DFT results

Within HSEsol, WRu4Ag3 [I4/mmm] is found to have an average volume per atom of 15 Å^3/atom.
Within DFT (PBEsol), a (11-20) slab of IrCo2NiGa4 [R-3m] (thickness t = 6.2 Å) is found to have a net magnetization of 0.0 μB/atom.
Y2Pd3PtAl4 [P-4m2] was studied in DFT (r2SCAN), where its DOS at EF with SOC equals 0.67 per eV per atom.
Mg2In2O3Te2 [P-3m1] was studied in rev-vdW-DF2, where its calculated band gap equals 0.0 eV.
Within DFT (r2SCAN), Pd5GaP [P4/mmm] is found to have a Pd 4d electron count per atom (filled states) of 9.2, a mean energy of the filled palladium 4d states measured from the Fermi level of -3.33 eV, a Ga 4s electron count per atom (filled states) of 1.2, a mean energy of the filled gallium 4s states measured from the Fermi level of -6.72 eV, a Ga 4p electron count per atom (filled states) of 2.0 and a mean energy of the filled gallium 4p states measured from the Fermi level of -4.02 eV.
Within r2SCAN with spin–orbit coupling, electrons in tetragonal TlInTe2 (remark: The undoped crystal's own electrons and holes change the coefficient by 10 μV/K or more up to 10¹⁹ per cm³ at 900 K, and the second set's often at heavier doping and lower temperature too. Those values hang on the gap, and on giving electrons and holes the same relaxation time. r2SCAN usually makes a gap too narrow. HSE06 gives these bands a gap of 0.84 eV) is found to have a maximum power factor divided by relaxation time at 300 K of 11 ×10¹⁰ W/(m K² s), a maximum power factor divided by relaxation time at 600 K of 36 ×10¹⁰ W/(m K² s) and a maximum power factor divided by relaxation time at 900 K of 60 ×10¹⁰ W/(m K² s).
Within DFT (r2SCAN), Sc2ZnAl9 [P4/mmm] is found to have an absorption cross section per unit volume of a small sphere in water from 400 to 700 nm of 8.8 μm²/μm³ and an absorption cross section per unit volume of a small sphere in water from 700 to 1350 nm of 3.2 μm²/μm³.
AcCdPO [P4/nmm] was studied in DFT (r2SCAN), where its E above hull equals 0.0 meV per atom, its E_coh equals 4.70 eV atom⁻¹, its mass per unit volume equals 7.54 g cm⁻³ and its DFT+SOC formation energy equals -1.987 eV atom⁻¹.
C8H12Cu2O8P2 [P21/c] was studied in r2SCAN+rVV10, where its elastic modulus c46 equals 0.4 GPa.
pyrophanite (MnTiO3) [R-3] was studied in vdW-DF3-opt2 (remark: in its own antiferromagnetic order), where its net magnetization equals 0.0 μB/atom.
Within r2SCAN+D3(BJ), InAlS3 [R3m] is found to have an effective mass of electrons of 0.52 m_0.
Within r2SCAN+rVV10, P63/mmc InSe(0001) on P-4m2 AlGaAs2(100) [zincblende (110)] is found to have a work of separation of 0.199 J/m², a smallest cross-interface atomic separation of 3.45 Å and a potential step due to the interface dipole of -0.00472 eV.
Within DFT (r2SCAN), LaGeF [Cmcm] is found to have an optical dielectric constant (real part, 633 nm) of 11 and an imaginary part of the relative permittivity at 633 nm of 12.
Sc2AsPO6 [R3m] was studied in DFT (PBEsol), where its formation energy per atom equals -2.5 eV atom⁻¹.
full-Heusler CrCo2Al ((001) in-plane biaxial strain of +2%, no out-of-plane cell relaxation) was studied in DFT (r2SCAN), where its net magnetization equals 0.8 μB/atom. Experiment gives unstrained CrCo2Al (Fm-3m) a saturation moment per atom of 0.325 μB (low temperature compared to Tc, SQUID magnetometry).
ZrAgZn [C2/m] was studied in DFT (r2SCAN), where its ρ × λ (worst axis) equals 19.1 ×10⁻¹⁶ Ω m².